{"formula": "BaAcON", "sg": "Pca21", "xc": "r2SCAN+rVV10", "abs(C_Q) for N [MHz]": 0.494, "highest nuclear quadrupole resonance frequency of nitrogen [MHz]": 0.391}
{"formula": "GaAl2Sb3", "sg": "Cc", "case": "Al vacancy, site at 0.0 0.42 1.0, multiplicity 4, Wyckoff letter a", "xc": "r2SCAN+rVV10 with HSE06 band edges", "remark": "further charges may be stable", "transition level ε(+/-) measured from the VBM [eV]": 0.26, "transition level ε(+/-) measured down from the CBM [eV]": 1.32, "transition level ε(-/2-) measured from the VBM [eV]": 0.53, "transition level ε(-/2-) measured down from the CBM [eV]": 1.05, "transition level ε(2-/3-) measured from the VBM [eV]": 0.78, "transition level ε(2-/3-) measured down from the CBM [eV]": 0.80}
{"formula": "Ti5GaSb2", "sg": "I4/mcm", "xc": "r2SCAN", "stiffness coefficient c11 [GPa]": 245, "stiffness coefficient c12 [GPa]": 96.4, "stiffness coefficient c13 [GPa]": 65.0, "stiffness coefficient c33 [GPa]": 214, "stiffness coefficient c44 [GPa]": 61.9, "stiffness coefficient c66 [GPa]": 88.0}
{"formula": "MoRh4Ir", "sg": "Cmmm", "xc": "r2SCAN", "ratio of absorption cross-section to particle volume for a small sphere suspended in water at wavelengths of 400 to 700 nm [μm²/μm³]": 6.4, "ratio of absorption cross-section to particle volume for a small sphere suspended in water at wavelengths of 700 to 1350 nm [μm²/μm³]": 1.8}
{"formula": "NiBrCl2", "sg": "P-1", "xc": "HSE06", "computed E_g (direct) [eV]": 2.31}
{"formula": "CsRbAg2Br6", "sg": "P4/mmm", "case": "ordering with P4/mmm symmetry, 67% of pairs unlike", "xc": "PBEsol", "atomic volume [Å3/atom]": 30}
{"formula": "ScPt6Al", "sg": "P4/mmm", "xc": "r2SCAN", "R(450 nm) [%]": 64, "R(550 nm) [%]": 55, "R(633 nm) [%]": 56, "R(650 nm) [%]": 55}
{"formula": "KTl3Be2F8", "sg": "P-3m1", "xc": "r2SCAN", "computed band gap [eV]": 5.0}
{"formula": "CoScSe", "sg": "Pnma", "xc": "r2SCAN+rVV10", "net spin moment [μB/atom]": 0.0}
{"formula": "europium", "sg": "Im-3m", "xc": "vdW-DF3-opt2", "remark": "in its own antiferromagnetic order", "net spin moment [μB/atom]": 0.0}
{"formula": "MoCo3Si2Ge2", "sg": "P1", "xc": "PBEsol", "formation energy from the elements [eV atom⁻¹]": -0.3}
{"formula": "wolframite-type magnesium tungstate", "sg": "P2/c", "case": "W-site Nb", "xc": "r2SCAN with HSE06 band edges", "ZPL (e⁻ capture at q = 0) [eV]": 3.70, "lattice reorganization energy λ (e⁻ capture, initial q = 0) [eV]": 1.08, "⟨ħω⟩ (e⁻ capture, initial q = 0) [meV]": 56, "lower limit of the Huang-Rhys parameter for electron capture at q = 0": 19.1, "classical NMP barrier (e⁻ capture, initial charge state 0) [eV]": 1.60, "photoluminescence peak energy for radiative recombination of a conduction-band electron with the defect in charge state 0 [eV]": 2.62}